First-principles data

In2Ga4O9 in P-3c1 was studied in r²SCAN, where its hole effective mass mh* in the (001) plane equals 4.7 m_e and its effective mass of holes in the c direction equals 3.4 m_e.
Within r2SCAN+rVV10, TlMnScSe3 in Cmcm is found to have a hole effective mass along b of 0.74 m_e, an a-axis hole effective mass of 1.1 m_e and an effective mass of holes in the c direction of 1.5 m_e.
Within r2SCAN+rVV10, SnP2S6 in R3 is found to have a hole effective mass mh* in the (001) plane of 0.79 m_e.
Nb2Rh2InBi in I-42d was studied in r²SCAN, where its hole effective mass mh* in the (001) plane equals 0.34 m_e and its effective mass of holes in the c direction equals 1.5 m_e.
Within r²SCAN, BaCr2H6 in Cmmm is found to have an effective mass of holes in the c direction of 0.66 m_e, a hole effective mass along b of 1.2 m_e and an a-axis hole effective mass of 2.4 m_e.
Within r²SCAN, Y2IrO6 in P21/c is found to have a mh* (3° from c) of 2.3 m_e, a hole effective mass along b of 4.5 m_e and a mh* (3° from a*) of 15 m_e.
Within r2SCAN+U+rVV10, CrV16O41 in Pmm2 is found to have an effective mass of holes in the c direction of 8.1 m_e and an a-axis hole effective mass of 10 m_e.
RbSb3Se5 in P21/c was studied in r2SCAN+rVV10, where its mh* (11° from a) equals 0.68 m_e, its hole effective mass along b equals 1.6 m_e and its effective hole mass along a direction tilted 11° from the normal to the a–b plane equals 2.4 m_e.
Within r2SCAN+rVV10, K2SrBr2Cl2 in C2/m is found to have a hole effective mass along b of 1.6 m_e, a mh* (18° from c) of 2.5 m_e and a mh* (18° from a*) of 11 m_e.
Within HSE06, orthorhombic perovskite SrRuO3 is found to have a hole effective mass of 3.3 m_e, a hole effective mass along the lightest direction of 2.1 m_e, a largest eigenvalue of the hole effective mass tensor of 15 m_e, a m*_DOS,h of 5.5 m_e and a valence-band effective DOS at 300 K of 3.3e+20 per cm³.
Within r²SCAN, RbBi3O4Cl2 in Amm2 is found to have a hole effective mass along b of 1.8 m_e, an effective mass of holes in the c direction of 6.3 m_e and an a-axis hole effective mass of 7.5 m_e.
Within r2SCAN+U+rVV10, MgCr2F12 in P-1 is found to have a mh* (17° from a*) of 7.7 m_e, a hole effective mass along a direction 8° from [011] of 11 m_e and a hole effective mass along a direction 13° from [11−1] of 45 m_e.